DFT results

C$_{6}$H$_{18}$Cl$_{3}$InO$_{3}$S$_{3}$ in P-1, #2 | r2SCAN+rVV10 shifted to the HSE06 gap | RI at 589 nm (vibration direction 25° from a) 1.65 | refractive index n at 18° from [010] (λ = 589 nm) 1.71 | RI at 589 nm (38° from the c axis) 1.72
SrH$_{4}$P$_{2}$O$_{6}$ in P-1, #2 | r2SCAN+rVV10 shifted to the HSE06 gap | RI at 589 nm (53° from the c axis) 1.57 | RI at 589 nm (43° from the c axis) 1.61 | refractive index n at 25° from [010] (λ = 589 nm) 1.63
B$_{3}$N$_{3}$Cl$_{6}$ in R3, #146 | r2SCAN+rVV10 shifted to the HSE06 gap | refractive index at 589 nm (E ⊥ c) 1.85 | RI at 589 nm (along c) 1.58
RbPuBrCl3 in C2/m | r2SCAN+rVV10 shifted to the HSE06 gap | RI at 589 nm (28° from the c axis) 1.74 | refractive index at 589 nm for light polarized along b 1.78 | RI at 589 nm (vibration direction 11° from a) 1.78
PaLiRb$_{2}$Te$_{4}$ in P2/m, #10 | r2SCAN+rVV10 shifted to the HSE06 gap | refractive index at 589 nm for light polarized along b 2.54 | n (λ = 589 nm, E nearly ⊥ ab) 2.71 | RI at 589 nm (vibration direction 8° from a) 3.34
K2ScHCl6 in C2/m | r2SCAN+rVV10 shifted to the HSE06 gap | n (λ = 589 nm, E nearly ⊥ ab) 1.68 | refractive index at 589 nm for light polarized along b 1.71 | RI at 589 nm (vibration direction 4° from a) 1.82
OsGdLi$_{4}$O$_{6}$ in C2, #5 | r2SCAN shifted to the HSE06 gap | refractive index at 589 nm normal to the ab plane 2.07 | n$_{a}$(589 nm) 2.13 | refractive index at 589 nm for light polarized along b 2.15
ZnCuP$_{2}$O$_{7}$ in P-1, #2 | r2SCAN shifted to the HSE06 gap | n (λ = 589 nm, E nearly ⊥ ab) 1.64 | refractive index n at 10° from [010] (λ = 589 nm) 1.74 | n$_{a}$(589 nm) 1.74
NpAcNa$_{2}$Cl$_{8}$ in P2/m, #10 | r2SCAN+rVV10 shifted to the HSE06 gap | RI at 589 nm (vibration direction 10° from a) 1.74 | RI at 589 nm (10° from the c axis) 1.76 | refractive index at 589 nm for light polarized along b 1.76
Cs$_{2}$SiAs$_{2}$ in Ibam, #72 | r2SCAN+rVV10 shifted to the HSE06 gap | n$_{a}$(589 nm) 2.55 | refractive index at 589 nm for light polarized along b 2.61 | RI at 589 nm (along c) 3.07
EuRb$_{3}$F$_{7}$ in Cm, #8 | r2SCAN shifted to the HSE06 gap | RI at 589 nm (10° from the c axis) 1.05 | RI at 589 nm (vibration direction 46° from a) 1.40 | refractive index at 589 nm for light polarized along b 1.68
NpCl$_{4}$F in I4/m, #87 | r2SCAN+rVV10 shifted to the HSE06 gap | refractive index at 589 nm (E ⊥ c) 2.13 | RI at 589 nm (along c) 1.66